{"formula": "Ac₄Se₃SCl₄", "sg": "P-43m", "xc": "HSE", "calculated band gap [eV]": 4.42}
{"formula": "Zn₂BiRbBr₈", "sg": "R-3", "xc": "HSE", "calculated band gap [eV]": 3.59}
{"formula": "GaAlCdSe₃Te", "sg": "P1", "case": "+3% biaxial strain in the (100) plane, other dimensions held", "xc": "SOGGA", "calculated band gap [eV]": 1.49}
{"formula": "tetragonal BaC2", "sg": "I4/mmm", "xc": "HSE", "calculated band gap [eV]": 2.87}
{"formula": "Pd2Ni", "sg": "I4/mmm", "case": "+3% uniaxial strain along [001]", "xc": "LDA (VWN)", "calculated band gap [eV]": 0.00}
{"formula": "Tl₂Rb₂S₃", "sg": "C2/m", "xc": "HSE", "calculated band gap [eV]": 0.95}
{"formula": "Ir₂ZrHfAs₂", "sg": "Pm", "xc": "r²SCAN", "calculated band gap [eV]": 0.23}
{"formula": "Ga₂AuAgLa", "sg": "P4/nmm", "case": "on the lattice of LaRhAuGa2", "xc": "HSEsol", "calculated band gap [eV]": 0.00}